r²SCAN run on Cs₂Zn₃S₄ (space group Ibam) finished: unit cell volume (Z = 4) = 926.6 Å³
GGA-PBEsol run on Sr₄SSe₃ (space group R3̄m) finished: unit cell volume (hexagonal axes) = 694.1 Å³, number of formula units Z = 3